Calculated properties

## KNaCmF6 (P-3)
r2SCAN meta-GGA results
cell volume V: 254.0 Å³
number of atoms in the cell: 18

## ScZrRuZn (F-43m)
r2SCAN meta-GGA results
cell volume V: 281.6 Å³
number of formula units Z: 4

## Pu2Br3Cl (C2/m)
r2SCAN+rVV10 results
cell volume V: 761.5 Å³
number of formula units Z: 4

## HgZnS2 (Pmn21)
r2SCAN-L results
cell volume V (8 atoms): 182.1 Å³

## Hf6Re2WPt3 (Cmmm)
PET-OMat-S (machine-learned potential) results
cell volume V: 432.8 Å³
number of formula units Z: 2

## cubic Tl2O3
HSE06 hybrid DFT results
cell volume V: 1176 Å³
number of atoms in the cell: 80

## RbFeO6I (P312)
MACE-MPA-0 (machine-learned potential) results
cell volume V: 162.1 Å³
number of atoms in the cell: 9
volume per atom: 18.02 Å³

## IrAlCl6 (C2/m)
rev-vdW-DF2 results
cell volume V (32 atoms): 709.1 Å³

## In2GaAlS4 (I-4)
r2SCAN+rVV10 results
cell volume V: 385.1 Å³
number of formula units Z: 2

## Ba2GdInTe5 (Cmc21)
r2SCAN0 results
cell volume V (Z = 4): 1340 Å³
volume per atom: 37.21 Å³

## TiRuOsGe (P4/nmm)
GGA-PBE results
cell volume V (Z = 2): 113.7 Å³

## Co4NiSi10 (I4/mmm)
SevenNet-l3i5 (machine-learned potential) results
cell volume V: 387.1 Å³
number of atoms in the cell: 30